CsCl-type RhMg [Pm3̄m] by PET-OMAD-S (machine-learned potential) → unit cell volume (2 atoms) 29.25 Å³, volume per atom 14.63 Å³
Na₂PtS₂ [Cmc2₁] by r²SCAN → unit cell volume (Z = 4) 400.2 Å³, volume per atom 20.01 Å³